First-principles data

compound & symmetry & system & method & remark & result \\
\hline
Hg$_{3}$GeO$_{4}$ & P1 & +1.5% biaxial (100) strain at constant perpendicular cell length & rev-vdW-DF2 & doubtful & hole mass (harmonic mean over directions) 1.189 m_e \\
Si$_{2}$HCl$_{5}$ & P2$_{1}$/c & - & HLE16 & doubtful & hole mass (harmonic mean over directions) 6.251 m_e \\
BiNS2F6 & Cmmm & +1.5% shear strain between [100] and [010] & rev-vdW-DF2 & doubtful & hole mass (harmonic mean over directions) 3.852 m_e \\
NaNCO & R3m & - & PBEsol & - & hole mass (harmonic mean over directions) 2.442 m_e \\
PSe$_{2}$ & C2 & - & rMS-RPBEl & - & hole mass (harmonic mean over directions) 1.390 m_e \\
Zn$_{2}$SSe & Cm & under uniaxial strain of -0.5% in the [100] direction & r2SCAN & - & hole mass (harmonic mean over directions) 0.402 m_e; energy relative to the unstrained cell 0.165 meV/atom; uniaxial stress, positive in tension -0.451 GPa \\
C$_{6}$NH$_{6}$Br$_{3}$ & P2$_{1}$/m & under biaxial strain of -3% in the (001) plane & rev-vdW-DF2 & - & hole mass (harmonic mean over directions) 1.521 m_e \\
alpha-NiMoO$_{4}$ & - & under biaxial strain of +0.8% in the (100) plane & PBEsol & doubtful & hole mass (harmonic mean over directions) 3.414 m_e \\
Sr$_{2}$S$_{3}$ & P$\bar{1}$ & - & r2SCAN & doubtful & hole mass (harmonic mean over directions) 1.096 m_e \\
Pb$_{2}$ScNbO$_{6}$ & R$\bar{3}$ & - & PBEsol & - & hole mass (harmonic mean over directions) 0.629 m_e \\
Sb$_{6}$S$_{4}$Te$_{5}$ & C2/m & - & r2SCAN+D3(BJ) & - & hole mass (harmonic mean over directions) 0.412 m_e \\
AlSiO$_{3}$ & P$\bar{3}$1m & - & PBEsol+D3(BJ) & - & hole mass (harmonic mean over directions) 0.837 m_e \\